[DFT-PBEsol] orthorhombic ordered InAs0.25Sb0.75 (Pmm2): conventional cell volume = 263.8 Å³, number of atoms in the cell = 8
[DFT (r2SCAN)] tetragonal BeLiRbF4 (I-4): conventional cell volume (14 atoms) = 202.6 Å³, volume per atom = 14.47 Å³